Simulation summary

DFT-r2SCAN gives Zr3Rh2IrZn3 (P-62m, No. 189) a DOS at the Fermi level of 0.69 per eV per atom.

DFT-r2SCAN predicts that VAsO4 (P213, No. 198) has a ρ of 3.58 g/cm3, a formation energy ΔEcp relative to the most competing phases of -2 meV/atom and an E_coh of 5.13 eV/atom.

r²SCAN + SOC predicts that CaThN2 (I41/amd, No. 141) has a r2SCAN-calculated gap including spin-orbit effects of 0.94 eV.

SevenNet-0 (machine-learned potential) gives MgIrZn2 (P4/mmm) a lowest optical-branch frequency at the BZ center (negative for an imaginary mode) of 109.2 cm-1.

DFT-r2SCAN predicts that Ca2CuPdN2 (Pmmm, No. 47) has a cell volume per atom of 15.9 A^3/atom.

DFT-r2SCAN predicts that MgPdCuGe (F-43m, No. 216) has a reflectivity (450 nm) of 52 %, a reflectivity (550 nm) of 47 %, a reflectivity (633 nm) of 39 % and a reflectivity (650 nm) of 37 %.

DFT-r2SCAN predicts that Mg2Pt9Au (P4/mmm, No. 123) has a 400–700 nm absorption cross section per volume of a sphere in water in the small-particle limit of 16 μm²/μm³ and a 700–1350 nm absorption cross section per volume of a sphere in water in the small-particle limit of 2.9 μm²/μm³.

DFT-HSE06 gives LiScVCl6 (P-31c, No. 163) a calculated VBM–CBM gap of 3.24 eV.

DFT-PBEsol predicts that B7NP6 (I-4m2, No. 119) (-3.6% uniaxial strain parallel to [001]) has a lowest optical-branch frequency at the BZ center (negative for an imaginary mode) of 43.48 cm-1.

DFT-r2SCAN predicts that the (100) surface of Ag4Bi2O5 (Pnna) (ending in O over Ag) has a surface energy per unit area of 0.46 J m-2.

DFT-r2SCAN predicts that AlTi3S6 (C2/c) has a largest spin magnetic moment in an atom-centered sphere of 0.74 μB and an energy change from the most favourable altermagnetic order to the most favourable competing order of -6.3 meV per magnetic atom.

DFT-r2SCAN gives a neutral carbon monovacancy in Ti2TaC3 (Pnma, No. 62) a neutral vacancy formation energy E_f for the highest-electronegativity element of 0.57 eV and a M_tot(with vacancy) − M_tot(pristine) of 0.00 μB.

r²SCAN+rVV10 with HSE06 band edges gives interstitial H in GeSeS (P21/c) (remark: further charges may be stable) a ZPL position for hole capture by a center of charge -1 of 1.72 eV, a Franck–Condon shift for hole capture at charge -1 of 0.60 eV, a PL band maximum ħω_max for radiative capture of a VBM hole in charge state -1 of 1.12 eV and an emission FWHM at room temperature for hole capture in charge state -1 of 0.43 eV.

DFT-HSE06 gives MgCdS2 (Cm) a high-frequency dielectric constant of 4.38, a refractive index of 2.09, a n_max − n_min of 0.008, a normal-incidence reflectance below the band gap of 0.125 and an electronic part of the polarisability (αel) of 12.1 Å³ per formula unit.

DFT-r2SCAN predicts that Ag2Zn2SiO5 (P-1, No. 2) has a ρ of 5.41 g/cm3, a formation energy ΔEcp relative to the most competing phases of 28 meV/atom and an E_coh of 4.36 eV/atom.

DFT-r2SCAN gives Zr2Fe15Al2 (R-3m, No. 166) a Zr 4d partial density of states at the Fermi level per eV per Zr atom of 0.53, a Fe 3d partial density of states at the Fermi level per eV per Fe atom of 0.59 and an Al 3p partial density of states at the Fermi level per eV per Al atom of 0.30.

DFT-r2SCAN predicts that Cu3Au-type Pd3Sn (111) has a surface energy per unit area of 1.28 J m-2.

r²SCAN+rVV10 shifted to the HSE06 gap predicts that LaPI (C2/m, No. 12) has a calculated absorption onset relative to the band gap of 0.34 eV, a direct absorption onset at α = 10 μm⁻¹ of 2.72 eV, an optical absorption coefficient for vertical transitions at a wavelength of 589 nm of 1.2 per μm and an ideal solar cell efficiency η (thickness L = 0.5 μm, direct absorption) of 19.7 %.

r²SCAN+rVV10 shifted to the HSE06 gap gives C14H14CuN4O8 (P-1) a refractive index n (λ → ∞) of 1.70, a high-frequency dielectric constant of 2.88, a RI at 589 nm of 1.72, a long-wavelength refractive-index anisotropy of 0.214, an optical birefringence at 589 nm of 0.222 and a Vd of 42.

DFT-r2SCAN predicts that delafossite copper scandium oxide (R-3m, No. 166) has a Frohlich constant for electrons of 1.30, an electron polaron stabilization energy of 89 meV, an electron polaron effective mass of 0.95 mₑ, a Frohlich coupling strength for holes of 2.21 and a hole polaron binding energy of 154 meV.

r²SCAN shifted to the HSE06 gap gives CsKPbO3 (Cmcm, No. 63) a refractive index n (λ → ∞) of 1.87, a high-frequency dielectric constant of 3.50, a RI at 589 nm of 1.95, a long-wavelength refractive-index anisotropy of 0.073, an optical birefringence at 589 nm of 0.092 and a direct absorption onset at α = 1 μm⁻¹ of 2.91 eV.

DFT-r2SCAN predicts that Rb2CdF2Br2 (I4/mmm, No. 139) (lattice parameters set to Rb2CdF2Cl2 values) has an ε(0) of 5.7.

r²SCAN with HSE06's shift gives a-Si0.57C0.28N0.15 (2.334 g/cm3) (remark: a learned potential made the glass; this method failed a lab check: refractive index) a refractive index at a wavelength of 633 nm of 3.002.

r²SCAN+rVV10 predicts that Al2TeSe2 (I41md, No. 109) (at a temperature of 300 K) has a third- to second-order force ratio F3/F2 in percent at classical thermal displacements of 18, a percentage of the inverse lifetime of heat-carrying phonons due to four-phonon collisions of 10 and a percent of lattice heat conduction due to interband phonon tunneling of 2.